Simulation summary

[PBEsol] SrTl in Pm-3m: mean linear thermal expansion coefficient at 300 K = 20.32 10⁻⁶/K, mean Grüneisen parameter at 300 K = 1.442, heat capacity at constant pressure at 300 K = 51.48 J/(mol K), entropy at 298.15 K = 109.38 J/(mol K)